DFT results

KNbF6 (Fm-3m); N12; conventional cell volume (32 atoms): 747.2 Å³; volume per atom: 23.35 Å³
GaCuBeSe3 (Cc, No. 9); r²SCAN; unit cell volume (Z = 4): 484.8 Å³
Hg4MgSe4Te (I-4m2, No. 119); GGA-PBEsol; unit cell volume: 586.9 Å³; number of atoms in the cell: 20; volume per atom: 29.34 Å³
ReGd2O5 (I4/m, No. 87); r²SCAN; unit cell volume (Z = 4): 434.2 Å³; volume per atom: 13.57 Å³
Y4SiCl6 (Pbam, No. 55); r²SCAN+rVV10; unit-cell volume (Z = 2): 657.8 Å³
AgLuS2 (I41md); r²SCAN; unit cell volume (16 atoms): 336.6 Å³
GaCoLaSi (Cmcm, No. 63); GGA-PBEsol; cell volume V: 291.3 Å³; number of formula units Z: 4
cubic Mo2HfO8 (P213, No. 198); r²SCAN; volume of the conventional unit cell (44 atoms): 767.8 Å³; volume per atom: 17.45 Å³
Sb16Se21S3 (P-1, No. 2); r²SCAN+rVV10; unit-cell volume: 2206 Å³; number of formula units Z: 2
MgCaC4 (Cmmm, No. 65); GGA-PBEsol; volume of the unit cell: 177.7 Å³; number of formula units Z: 2
Ni4ZrHf2Si4 (Immm, No. 71); vdW-DF2; cell volume: 330.0 Å³; number of atoms in the cell: 22
ZrHfC2 (P4/mmm); DFT-LDA; cell volume V: 48.82 Å³; number of formula units Z: 1